DFT (r2SCAN) predicts that PtTa₇B₈ (space group Pmmn, orthorhombic) has a volume of the unit cell (32 atoms) of 354.6 Å³ and a volume per atom of 11.08 Å³.

PET-OMat-S (machine-learned potential) predicts that Sn₂CoLa₆ (space group P6̄2m, hexagonal) has a volume of the unit cell (9 atoms) of 277.6 Å³.

PET-OMat-S (machine-learned potential) predicts that TaCsI₆ (space group C2/m, monoclinic) has a volume of the unit cell of 846.6 Å³ and a number of formula units Z of 2.

DFT-PBE gives VTaIn₂O₈ (space group Amm2, orthorhombic) a volume of the unit cell of 355.5 Å³ and a number of atoms in the cell of 24.

rigid-ion Morse (force field) predicts that SnSrO₃ (space group P4/mbm, tetragonal) has a volume of the unit cell (Z = 2) of 133.9 Å³.

DFT (r2SCAN) gives AuCa (space group Cmcm) a volume of the unit cell (8 atoms) of 225.9 Å³.

DFT (r2SCAN) gives In6C3N2 (space group R-3m) a volume of the unit cell (hexagonal axes, 33 atoms) of 548.1 Å³ and a volume per atom of 16.61 Å³.

PET-OMat-S (machine-learned potential) predicts that MnFeGe2 (space group Cmmm) has a volume of the unit cell of 197.5 Å³, a number of formula units Z of 4 and a volume per atom of 12.35 Å³.

r²SCAN+U+rVV10 gives CoTl₂I₄ (space group P2₁/m, monoclinic) a volume of the unit cell of 540.7 Å³, a number of formula units Z of 2 and a volume per atom of 38.62 Å³.

DFT (r2SCAN) gives Al₂Ni (space group I4/mcm, tetragonal) a volume of the unit cell (Z = 4) of 162.9 Å³ and a volume per atom of 13.57 Å³.

r²SCAN+rVV10 predicts that Cs₄SbBr (space group P4/mmm, tetragonal) has a volume of the unit cell of 335.0 Å³, a number of atoms in the cell of 6 and a volume per atom of 55.84 Å³.

DFT-PBEsol predicts that Cu₂SiS₃ (space group Cmc2₁, orthorhombic) has a volume of the unit cell (24 atoms) of 409.4 Å³.